Simulation summary

RbTlTe in No. 62; r²SCAN+rVV10; field gradient Vzz (Te) -9.00 ×10²¹ V/m²; field gradient's asymmetry (Te) 0.82
monolayer HfSeS stacked on monolayer molybdenum disulfide; r²SCAN+rVV10 with HSE06 band edges (remark: this method failed a lab check: barrier for holes); hole barrier from the lower sheet into the upper -0.115 eV
PtCuAg2 in No. 99; MACE-MPA-0 (machine-learned potential); volume 16 Å³/atom
Cu2SnTe3 in No. 44, -1.6% biaxial strain in the (001) plane; PBEsol; volume 28 Å³/atom
CdInPSe in No. 160; HSE06 + SOC; undoped Seebeck coefficient (a, 900 K) -496 μV/K; undoped Seebeck coefficient (c, 900 K) -535 μV/K
ZrS2 (zirconium disulfide) in No. 227, at 600 K; r2SCAN; lattice thermal conductivity 2.4 W/(m K); isotopically pure lattice thermal conductivity 2.4 W/(m K); lattice thermal conductivity in 100 nm grains 1.7 W/(m K); lattice thermal diffusivity 1.4 mm²/s; isochoric heat capacity 1.69 MJ/(m³ K); heat capacity weighted anharmonic linewidth percent of frequency 7.1
BaRhGa2 in No. 63; r2SCAN; field gradient Vzz (Ba) -11.4 ×10²¹ V/m²; field gradient's asymmetry (Ba) 0.72; quadrupole coupling size (Ba) 64.9 MHz; highest NQR line (Ba) 35.1 MHz; field gradient Vzz (Rh) 8.36 ×10²¹ V/m²; field gradient's asymmetry (Rh) 0.16
MgMnSiO4 in Pnma, at 300 K; r²SCAN+U; median speed (heat carriers along the worst direction) 2.4 km/s; median lifetime (heat carriers along the worst direction) 8.3 ps
Sr2InGaO5 in No. 36, at 300 K; r2SCAN; median speed (heat carriers along the worst direction) 1.8 km/s; median lifetime (heat carriers along the worst direction) 9.1 ps
simmonsite (Na2LiAlF6), electrons as charge carriers; HSE06 + SOC; highest power factor over relaxation time (300 K) 3.2 ×10¹⁰ W/(m K² s); highest power factor over relaxation time (600 K) 9.0 ×10¹⁰ W/(m K² s); highest power factor over relaxation time (900 K) 16 ×10¹⁰ W/(m K² s)
RbPuTiCl6 in No. 15; r²SCAN+U+rVV10; computed band gap 0.8 eV
La7Ru2Ge2 in No. 44; r2SCAN; permittivity at 633 nm (ε1) 2.3; permittivity at 633 nm (ε2) 27
Sr2MnO3 in No. 71, -1% uniaxial strain along [010]; PBEsol; lowest optical phonon at the zone centre (negative if imaginary) 127.2 cm⁻¹
KTbTeSe in No. 160; r²SCAN+rVV10; electron density of states mass 1.4 m_e; effective density of conduction states at 300 K 4e+19 per cm³; distance to the next conduction band 2.12 eV; hole mass 0.60 m_e; hole density of states mass 1.2 m_e; effective density of valence states at 300 K 3.3e+19 per cm³
Pt2CuZn in Cmmm; r2SCAN; states at Fermi level with spin-orbit coupling 0.37 per eV per atom; cohesive energy with spin-orbit coupling 4.31 eV/atom
Ba2In2O5 in P21/c; PBEsol; mean electron effective mass 0.41 m_e
Y3Ru2 in No. 176; r2SCAN; states at the Fermi level per eV per atom of its element (Y 4d) 0.50; states at the Fermi level per eV per atom of its element (Ru 4d) 0.47
Si0.43B0.57 glass (density 2.421 g/cm³); r²SCAN+rVV10 (remark: a learned potential made the glass); Cahill-Pohl minimum thermal conductivity at 300 K 1.5 W/(m K); Cahill-Pohl minimum thermal conductivity at high temperature 2.1 W/(m K); longitudinal speed of sound 9.40 km/s; transverse speed of sound 5.59 km/s
scheelite calcium tungstate, point defect Se_W, 25% Se; DD-RSH-CAM+SOC; computed widest gap near the Fermi level 7.713 eV; computed gap between filled and empty levels 7.713 eV
Bi2MnF12 in No. 1; r²SCAN+U; field gradient Vzz (Mn) -6.77 ×10²¹ V/m²; field gradient's asymmetry (Mn) 0.26; quadrupole coupling size (Mn) 54.0 MHz; highest NQR line (Mn) 16.0 MHz
Ti6CoAu in No. 139; r²SCAN+rVV10; formation energy -0.1 eV/atom
Ag3PuI2Cl6 in C2/m; r²SCAN+U; resistivity times mean free path along worst axis 149 ×10⁻¹⁶ Ω m²; spin polarisation of current 71 %
CrCoSi in Pnma; r²SCAN + SOC; magnetic anisotropy constant 0.045 MJ/m³; magnetic anisotropy energy 0.010 meV per magnetic atom
CaYCu2Sn2 in P-3m1; SOGGA; volume 21 Å³/atom